DFT results

When Na2FeInO4 (P2/m) is calculated with r2SCAN+U, the volume is 11.5 Å³/atom.
When Li₂ThCl₆ (No. 162) is calculated with r2SCAN, the volume is 24.3 Å³/atom.
We ran r2SCAN+rVV10 on Ra2Ba2O(O2)3 (P4/nmm) and found that its volume is 18.1 Å³/atom.
We ran r2SCAN on La₂Mo₂O₉ (No. 1) and found that its volume is 14.3 Å³/atom.
When Rb₂LaNb₂O₇ (No. 63) is calculated with r2SCAN, the volume is 15.2 Å³/atom.
We ran r2SCAN on Mg₃ZrO₅ (No. 131) and found that its volume is 12.3 Å³/atom.
We ran r2SCAN+U on K₂AgPuCl₆ (No. 14) and found that its volume is 28.8 Å³/atom.
When Cs₂RbBiTe₃ (No. 198) is calculated with r2SCAN+rVV10, the volume is 47.4 Å³/atom.